Calculated properties

KNa2BiTe3 (space group P213) by DFT (r2SCAN) → unit cell volume (28 atoms) 971.6 Å³, volume per atom 34.70 Å³